First-principles data

Task: estimate the r2SCAN result for Al5As4Sb (R3m).
Answer: lowest q = 0 optical phonon frequency ν_opt (minus sign if imaginary) 47.31 cm⁻¹

Task: estimate the PBEsol result for Ga₄B₂As₃Sb₃ (P3m1) (+1.5% biaxial strain in the (0001) plane, other dimensions held).
Answer: lowest q = 0 optical phonon frequency ν_opt (minus sign if imaginary) 32.33 cm⁻¹

Q: What does MACE-MPA-0 (machine-learned potential) give for AgPdCa₂P₂ (P6̄m2)?
A: The lowest q = 0 optical phonon frequency ν_opt (minus sign if imaginary) is 52.92 cm⁻¹.

Task: estimate the PBEsol result for Al₂MoNaF₆ (Fm3̄m).
Answer: lowest q = 0 optical phonon frequency ν_opt (minus sign if imaginary) -156.7 cm⁻¹

Task: estimate the MACE-MPA-0 (machine-learned potential) result for PtBa₄P (P2/m).
Answer: lowest q = 0 optical phonon frequency ν_opt (minus sign if imaginary) 44.18 cm⁻¹

Task: estimate the PBEsol result for AlGa₄YN₆ (P3m1).
Answer: lowest q = 0 optical phonon frequency ν_opt (minus sign if imaginary) 34.39 cm⁻¹, average high-frequency dielectric constant 6.253, mean long-wavelength refractive index 2.501 and n_e − n_o -0.076

Q: What does PBEsol give for Na5BiF8 (C2/m) (remark: doubtful: it relaxed to a cell whose proportions differ from the given one's by over 8%)?
A: The lowest q = 0 optical phonon frequency ν_opt (minus sign if imaginary) is 43.74 cm⁻¹, the average high-frequency dielectric constant is 2.052 and the mean long-wavelength refractive index is 1.432.

Task: estimate the PET-OMAD-S+D3(BJ) (machine-learned potential) result for La₄Ba₂SO₇ (R3m) (+4.5% biaxial strain in the (0001) plane).
Answer: lowest q = 0 optical phonon frequency ν_opt (minus sign if imaginary) -39.06 cm⁻¹

Task: estimate the r2SCAN result for Co₃Ni₂Ag (P4/mmm).
Answer: lowest q = 0 optical phonon frequency ν_opt (minus sign if imaginary) 76.94 cm⁻¹